Computed values

| crystal | space group | system | theory | paramagnet's lasting local moment along one axis by DMFT on the frontier bands [μB] |
|---|---|---|---|---|
| S1 V1 | P6₃/mmc, #194 | bands: r2scan, kelvin: 600 | r2SCAN+DMFT on the frontier bands at 600 K, paramagnetic | 2.8 |